| crystal | space group | case | theory | remark | result |
|---|---|---|---|---|---|
| YCu2Zn3 | P6/mmm | Sc substituting for Y, 1 in 6 | DFT-PBEsol | - | density of states N(E) averaged over approximately EF ± 0.4 eV 0.460 states/eV per atom |
| In₃Ga₃P₄Sb₂ | No. 1 | neutral antimony self-interstitial, supercell of 36 atoms | DFT (LDA) | - | density of states N(E) averaged over approximately EF ± 0.4 eV 0.153 states/eV per atom |
| La₃Y₃Zn₃AlTl₂ | No. 44 | - | DFT-HSE06 | - | density of states N(E) averaged over approximately EF ± 0.4 eV 0.571 states/eV per atom |
| LaPd₂GeSb | No. 67 | substitutional lead on the germanium site, 1 of 6 replaced | DFT-HSE06 | - | density of states N(E) averaged over approximately EF ± 0.4 eV 0.347 states/eV per atom |
| W3Pt | Pm-3n | - | DFT-r2SCAN | - | density of states N(E) averaged over approximately EF ± 0.4 eV 0.858 states/eV per atom |
| Hf₅ZrC₃N₃ | No. 156 | - | HSEsol | - | density of states N(E) averaged over approximately EF ± 0.4 eV 0.184 states/eV per atom |
| ZrPt₃Se₅Te₃ | No. 156 | substitutional iodine on the selenium site (site 5 of 5), 1 of 15 replaced | DFT-r2SCAN | - | density of states N(E) averaged over approximately EF ± 0.4 eV 0.348 states/eV per atom |
| CaLaAg₄Si₄ | No. 123 | substitutional arsenic on the silicon site (site 1 of 2), 1 of 16 replaced | r2SCAN+SOC | - | density of states N(E) averaged over approximately EF ± 0.4 eV 0.259 states/eV per atom |
| Mg₁₅Y | No. 187 | substitutional lead on the magnesium site (site 1 of 5), 1 of 45 replaced | DFT-r2SCAN | - | density of states N(E) averaged over approximately EF ± 0.4 eV 0.461 states/eV per atom |
| ordered Hf₃.₅Ti₀.₅Mo₃ | No. 6 | - | DFT-r2SCAN | - | density of states N(E) averaged over approximately EF ± 0.4 eV 1.111 states/eV per atom; enthalpy of mixing ΔH_mix from the R3̄m end members Ti₄Mo₃ and Hf₄Mo₃ 6.188 meV/atom |
| V₂Ti₄C₃N₃ | No. 156 | - | DFT-r2SCAN | doubtful: two programs disagree under PBEsol | density of states N(E) averaged over approximately EF ± 0.4 eV 0.508 states/eV per atom; largest local magnetic moment (spin contribution) 0.626 μ_B |
| Hf₂NiCu₃AlGa | No. 156 | 1:1 superlattice | DFT-PBEsol | - | density of states N(E) averaged over approximately EF ± 0.4 eV 0.455 states/eV per atom |
| D022 niobium trialuminide | - | substitutional bismuth on the aluminum site (site 1 of 2), 1 of 27 replaced | DFT-HSE06 | - | density of states N(E) averaged over approximately EF ± 0.4 eV 0.192 states/eV per atom |
| Nb6FeAs2 | P31m | neutral As vacancy, 27-atom cell | AM05 | - | density of states N(E) averaged over approximately EF ± 0.4 eV 0.748 states/eV per atom |
| Ga₅NAs₄ | No. 44 | - | r2SCAN+SOC | - | density of states N(E) averaged over approximately EF ± 0.4 eV 0.021 states/eV per atom |
| Sr6Ag3AlSn2 | C2 | +2% uniaxial strain along [001], other dimensions held | AM05 | - | density of states N(E) averaged over approximately EF ± 0.4 eV 0.705 states/eV per atom |
| NbW₃Mo₂C₃ | No. 156 | substitutional vanadium on the niobium site, 1 of 4 replaced | DFT-HSE06 | - | density of states N(E) averaged over approximately EF ± 0.4 eV 0.352 states/eV per atom |
| CaCoIn | No. 62 | at p = 0.5 GPa | DFT-PBEsol | - | density of states N(E) averaged over approximately EF ± 0.4 eV 0.992 states/eV per atom |
| CaMg2Au2 | P2/m | Ni substituting for Au, 1 in 12 | r2SCAN+rVV10 | - | density of states N(E) averaged over approximately EF ± 0.4 eV 0.438 states/eV per atom |
| edgarite (Nb₃FeS₆) | No. 182 | neutral niobium monovacancy (site 1 of 2), supercell of 40 atoms | DFT-PBEsol | - | density of states N(E) averaged over approximately EF ± 0.4 eV 0.416 states/eV per atom; spin polarisation near the Fermi level 3.29 %; total spin moment per cell 1.223 μ_B; largest local magnetic moment (spin contribution) 0.503 μ_B |
| Au₁₂CuIn₃ | No. 123 | - | OFR2 | - | density of states N(E) averaged over approximately EF ± 0.4 eV 0.329 states/eV per atom |
| Ba4GeP | P4/mmm | - | r2SCAN+SOC | doubtful: the average over energy may be far from the value at the Fermi level itself, and can even change the other way | density of states N(E) averaged over approximately EF ± 0.4 eV 0.529 states/eV per atom |
| TiNbZn4 | F-43m | neutral Ti-on-Zn antisite, 24-atom cell | HISS | - | density of states N(E) averaged over approximately EF ± 0.4 eV 0.670 states/eV per atom |
| AuCu14Al | Amm2 | neutral Cu vacancy (site 2 of 7), 48-atom cell | DFT-PBEsol | - | density of states N(E) averaged over approximately EF ± 0.4 eV 0.315 states/eV per atom |
| TaWSiC₃ | No. 8 | - | DFT-r2SCAN | - | density of states N(E) averaged over approximately EF ± 0.4 eV 0.359 states/eV per atom; Voigt–Reuss–Hill shear modulus 100.6 GPa; Young's modulus (Voigt–Reuss–Hill average) 263.7 GPa; polycrystalline Poisson's ratio ν (Hill average) 0.311; polycrystalline longitudinal sound velocity 6.185 km/s; transverse elastic wave velocity in the polycrystal 3.239 km/s |
| CaYAuGe | F-43m | Ga substituting for Ge, 1 in 8 | r2SCAN+SOC | - | density of states N(E) averaged over approximately EF ± 0.4 eV 0.287 states/eV per atom |
| Ca₄Bi₂Sb | No. 122 | - | vdW-DF-cx | - | density of states N(E) averaged over approximately EF ± 0.4 eV 0.613 states/eV per atom |
| ordered Ba₀.₅Sr₀.₅NbO₃ | No. 225 | - | rSCAN | - | density of states N(E) averaged over approximately EF ± 0.4 eV 0.256 states/eV per atom |
| ordered MoAs₀.₇₅P₀.₂₅ | No. 6 | neutral arsenic self-interstitial, supercell of 32 atoms | r2SCAN+SOC | - | density of states N(E) averaged over approximately EF ± 0.4 eV 0.579 states/eV per atom |
| CaAuCuSi₂ | No. 22 | - | r2SCAN+D3(BJ) | - | density of states N(E) averaged over approximately EF ± 0.4 eV 0.294 states/eV per atom |
| Ti₂AgAl₃ | No. 156 | neutral aluminum-on-silver antisite defect, supercell of 24 atoms | AM05 | - | density of states N(E) averaged over approximately EF ± 0.4 eV 0.716 states/eV per atom |
| Ta₅Nb₂MoC₈ | No. 12 | - | DFT-r2SCAN | - | density of states N(E) averaged over approximately EF ± 0.4 eV 0.319 states/eV per atom |